DFT results

Q: What does HISS give for Ga₄P₂AsSb (Pmm2)?
A: The volume of the unit cell is 179.9 Å³, the number of formula units Z is 1 and the volume per atom is 22.49 Å³.

Q: What does r2SCAN give for the Ca-Pt compound Ca₄Pt (Pm-3m)?
A: The cell volume V (5 atoms) is 181.3 Å³.

Task: estimate the PBEsol+D3(BJ) result for K2AuBi (Cmcm).
Answer: unit cell volume (Z = 4) 494.2 Å³

Q: What does HSE03 give for the Mg-Pt-Co-Ni compound Mg₃Pt₆CoNi₂ (C2/m) (remark: doubtful)?
A: The unit cell volume is 349.0 Å³ and the number of formula units Z is 2.

Q: What does PBEsol0 give for Mg4CdZnO6 (Pm)?
A: The unit-cell volume is 179.7 Å³ and the number of formula units Z is 1.

Task: estimate the r2SCAN result for nickel gallium germanide (Ni₃Ga₃Ge₄) (I4mm).
Answer: unit cell volume (40 atoms) 596.4 Å³

Task: estimate the rev-vdW-DF2 result for GeBi₂P₂I₂ (R-3m).
Answer: unit cell volume (hexagonal axes, Z = 3) 600.6 Å³

Q: What does vdW-DF3-opt1 give for the V-In compound V₂In (I4/mmm)?
A: The conventional cell volume is 93.61 Å³ and the number of atoms in the cell is 6.